DFT results

Ba₂MnTiSe₆ (P3̄m1) by r2SCAN+rVV10 => nearest neighbours (Mn–Se) 2.49 Å, nearest neighbours (Ti–Se) 2.55 Å, nearest neighbours (Ba–Se) 3.49 Å